{"formula": "W2Be", "sg": "No. 140", "xc": "DFT-r2SCAN", "volume of the unit cell (Z = 4) [Å³]": 156.1}
{"formula": "Y4Ti4Si3Ge", "sg": "No. 107", "xc": "vdW-DF3-opt1", "volume of the unit cell [Å³]": 482.6, "number of formula units Z": 2}